{"compound": "GaLuI", "space_group": "P-3m1", "method": "r2SCAN+rVV10", "unit cell volume (6 atoms) [Å³]": 163.4, "volume per atom [Å³]": 27.24}